tetragonal Mg2CoH5 (201) [P4/nmm], outermost layer 2 H (out of CoH4), subsurface half a plane of Mg, CoH2 (out of CoH4) and Mg2H2, from the bulk band edges; DFT-r2SCAN; surface ionization energy 3.56 eV